Simulation summary

monoclinic Ge₂SiN₄ [No. 11] by DFT-PBE => cell volume V (14 atoms) 169.5 Å³, volume per atom 12.11 Å³